Simulation summary

Within HSE06, V4PbBa3O14 (P-1, No. 2) is found to have a theoretical Eg (direct) of 4.40 eV, a theoretical band gap in the presence of spin-orbit coupling of 4.29 eV and a theoretical Eg^dir (with SOC) of 4.29 eV.

The (001) facet of Hf13S24 (P-1, No. 2) (terminated by S (out of 4 S), with half a plane of Hf, 3 S (out of 4 S), 2 Hf, 4 S, 2 Hf, 4 S and 3 Hf beneath) was studied in r2SCAN, where its work function Φ equals 4.71 eV.

Within r2SCAN+rVV10, indium(I) selenide (Cmcm, No. 63) is found to have an indium 5s density of states at the Fermi energy per eV per indium atom of 0.096, an indium 5p density of states at the Fermi energy per eV per indium atom of 0.14 and a selenium 4p density of states at the Fermi energy per eV per selenium atom of 0.14.

the GaN/InAlN (In content 18.75%) heterojunction, (0001) orientation, at the in-plane lattice constant of In0.125Ga0.875N was studied in HSE06 + spin-orbit coupling, where its electron barrier from GaN into In0.1875Al0.8125N equals 0.376 eV, its theoretical energy gap of GaN equals 3.040 eV and its theoretical energy gap of In0.1875Al0.8125N equals 3.666 eV.